Computed values

Calculations on O8P2SnTi in P21/m with r2SCAN+rVV10 yield a mean electron effective mass of 9.20 m_e.